SrMg3Br8 (R-3m) | r²SCAN+rVV10 | hole effective mass in the ab plane: 3.8 m0 | c-axis hole effective mass: 0.67 m0
Dy4Bi2S9 (Pnma) | r2SCAN | hole effective mass along a: 0.81 m0 | c-axis hole effective mass: 0.89 m0 | effective hole mass parallel to b: 2.2 m0